When a neutral Ca vacancy in CaNiIr [Imma] is calculated with r²SCAN, the change in net spin moment caused by a single vacancy is -0.71 μB.
When a neutral O vacancy in Ac<sub>2</sub>O<sub>7</sub>Sn<sub>2</sub> [Fd-3m] is calculated with r²SCAN, the change in net spin moment caused by a single vacancy is 0.00 μB.
When a neutral N vacancy in FN<sub>4</sub>SiY<sub>3</sub> [I4/mcm] is calculated with r²SCAN, the change in net spin moment caused by a single vacancy is 1 μB.
When a neutral Al vacancy in LuAuAl [P-62m] is calculated with r²SCAN, the change in net spin moment caused by a single vacancy is 0.00 μB.
When a neutral O vacancy in RbNbTeO6 [Imma] is calculated with r²SCAN, the change in net spin moment caused by a single vacancy is 0.00 μB.
When a neutral Pt vacancy in L12 MnPt<sub>3</sub> is calculated with r²SCAN, the change in net spin moment caused by a single vacancy is -0.82 μB.
We ran r²SCAN on a neutral Zn vacancy in Zn3InGaO6 [R3m] and found that its change in net spin moment caused by a single vacancy is 1.92 μB.
We ran r²SCAN+rVV10 on a neutral Ga vacancy in BaBi<sub>2</sub>Ga [Cccm] and found that its change in net spin moment caused by a single vacancy is 0.00 μB.
We ran r²SCAN+rVV10 on a neutral Cd vacancy in CdI [P-3m1] and found that its change in net spin moment caused by a single vacancy is 0.00 μB.
When a neutral Bi vacancy in BiLiNa [P-62m] is calculated with r²SCAN+rVV10, the change in net spin moment caused by a single vacancy is 0.00 μB.
We ran r²SCAN on a neutral O vacancy in Sr6CdZr(BO3)6 [R-3] and found that its change in net spin moment caused by a single vacancy is 0.00 μB.
When a neutral Zn vacancy in BeTe<sub>2</sub>Zn [I-42d] is calculated with r²SCAN+rVV10, the change in net spin moment caused by a single vacancy is 0.00 μB.
When a neutral Cu vacancy in Cd<sub>2</sub>CuGaTe<sub>4</sub> [I-4] is calculated with r²SCAN+rVV10, the change in net spin moment caused by a single vacancy is 0.00 μB.